First-principles data

SevenNet-0 (machine-learned potential) predicts that PdPt5Sn2 (space group No. 139) has a volume of the conventional unit cell of 267.6 Å³, a number of atoms in the cell of 16 and a volume per atom of 16.73 Å³.
r2SCAN meta-GGA gives IrVO4 (space group P21) a cell volume of 121.9 Å³ and a number of atoms in the cell of 12.
GFN1-xTB (tight binding) gives Ge3Sn (space group No. 156) a conventional cell volume of 210.0 Å³ and a number of formula units Z of 2.
r2SCAN meta-GGA gives DyRu2Si2 (space group No. 139) a volume of the unit cell of 164.7 Å³ and a number of formula units Z of 2.
DFT-LDA gives ZrSnPtSe6 (space group No. 156) a cell volume V of 202.8 Å³ and a number of formula units Z of 1.
r2SCAN meta-GGA gives titanium(IV) fluoride (space group No. 139) a volume of the unit cell (10 atoms) of 121.8 Å³.
r2SCAN+D3(BJ) gives ScRu4Sn6 (space group No. 121) a volume of the unit cell of 449.3 Å³ and a number of formula units Z of 2.
DFT (PBEsol) gives HfZrV2N4 (space group Cmmm) (remark: not the ground state) a volume of the conventional unit cell (16 atoms) of 164.5 Å³.
DFT-LDA predicts that half-Heusler LiCdP (space group F-43m) has a unit-cell volume (Z = 4) of 212.3 Å³ and a volume per atom of 17.70 Å³.
Vashishta (force field) gives orthorhombic tridymite (silicon(IV) oxide) (space group No. 20) a conventional cell volume (Z = 8) of 345.0 Å³.
r2SCAN meta-GGA predicts that Rb2LiNiO4 (space group No. 82) has a unit cell volume (Z = 2) of 258.2 Å³ and a volume per atom of 16.14 Å³.
r2SCAN meta-GGA gives Sc4RhCu2Ag (space group No. 166) a conventional cell volume (hexagonal axes, Z = 3) of 423.1 Å³ and a volume per atom of 17.63 Å³.
MACE-MPA-0 (machine-learned potential) gives LuGaO3 (space group C2/m) a unit cell volume (20 atoms) of 244.9 Å³.
r2SCAN meta-GGA predicts that NbZrTi2N4 (space group Pmm2) has a volume of the conventional unit cell of 83.50 Å³ and a number of formula units Z of 1.
r2SCAN+U gives BaLaMn2O6 (space group No. 225) a conventional cell volume of 478.4 Å³ and a number of atoms in the cell of 40.
Stillinger-Weber (force field) gives Zn4TeSe3 (space group No. 215) a unit cell volume of 194.4 Å³ and a number of formula units Z of 1.